First-principles data

A H–H defect pair (H_i–H_i) in hexagonal La2O3 (space group P-3m1, no. 164) was studied in PBE0, where its transition level above valence band (+2/0) equals 3.55 eV and its transition level above valence band (0/-2) equals 4.04 eV.
A Se antisite on the Cd site (SeCd) in ordered Mg0.4Cd0.6Se (space group I-4m2, no. 119) (Wyckoff site 2a, x = 0, y = 0, z = 0) was studied in r2SCAN+rVV10 with HSE06 band edges (remark: further charges may be stable), where its transition level above valence band (+2/+1) equals 0.26 eV, its transition level below conduction band (+2/+1) equals 2.00 eV, its transition level above valence band (+1/0) equals 0.64 eV, its transition level below conduction band (+1/0) equals 1.61 eV, its transition level above valence band (0/-2) equals 1.86 eV and its transition level below conduction band (0/-2) equals 0.39 eV.